formula & symmetry & case & functional & remark & result \\
\hline
marcasite iron disulfide & No. 58 & $\mathrm{P_{S}}$, under the most favorable growth conditions for the defect & r²SCAN with HSE06 band edges & further charges may be stable & formation energy (charge 0, Fermi level at VBM) 0.38 eV; formation energy (charge -1, Fermi level at VBM) 1.39 eV \\
Mn$_2$Au(001)/MgAl$_2$Se$_4$(0001) & - & - & r²SCAN+rVV10 & - & shortest distance across the interface 2.49 Å; interface dipole (ID) 0.760 eV \\
VCrPd$_4$ & No. 123 & - & r2SCAN meta-GGA & - & ħω_p 4.00 eV; rms Fermi velocity ⟨v_F²⟩^(1/2) 2.85 ×10⁵ m/s; ħω_p,min 2.79 eV; maximum plasma frequency 4.48 eV \\
ScMg$_2$Pt$_2$ & No. 59 & - & r2SCAN meta-GGA & - & E$_{form}$ -0.9 eV per atom \\